Calculated properties

1. ordered PtSb1.25As0.75 in #146: r2SCAN heat of formation -0.5 eV atom⁻¹
2. Ge3Na2O7 in #36: r2SCAN+rVV10 heat of formation -1.9 eV atom⁻¹